Calculated properties

crystal  space group  functional  result
MgWO4  F-43m  r²SCAN+U  unit cell volume (24 atoms) 627.6 Å³; volume per atom 26.15 Å³
Mn3PtNi4  I4/mmm  PBEsol  conventional cell volume 180.7 Å³; number of atoms in the cell 16; volume per atom 11.29 Å³
GaP  R-3m  PBEsol  unit cell volume (hexagonal axes, Z = 6) 241.9 Å³; volume per atom 20.16 Å³
cubic nickel disilicide  Fm$\bar{3}$m  PW91  volume of the conventional unit cell 162.5 Å³; number of formula units Z 4
orthorhombic CaPdCu$_{2}$Si  Imm2  r²SCAN  volume of the unit cell (10 atoms) 166.3 Å³
Sc2PBr  P4/mmm  PET-MAD-S 1.6 (machine-learned potential)  unit cell volume (Z = 1) 74.65 Å³
tetragonal WMoS$_{6}$  P4/mmm  PET-OMAD-S (machine-learned potential)  cell volume (8 atoms) 199.4 Å³; volume per atom 24.93 Å³
tetragonal HfTi$_{2}$Al$_{4}$  I4/mmm  PET-OMAD-S (machine-learned potential)  cell volume V 233.9 Å³; number of formula units Z 2
trigonal LaAuMgSb$_{2}$  P3m1  AM05  cell volume (5 atoms) 148.7 Å³
tetragonal SrMg$_{2}$PtGe  I4mm  SG4  unit cell volume 221.6 Å³; number of formula units Z 2
Zr3Pt2Se10  C2/m  rev-vdW-DF2  unit cell volume (Z = 2) 722.9 Å³
trigonal Ga$_{2}$AlBN$_{2}$As$_{2}$  P3m1  MACE-MPA-0 (machine-learned potential)  unit cell volume (8 atoms) 119.2 Å³; volume per atom 14.90 Å³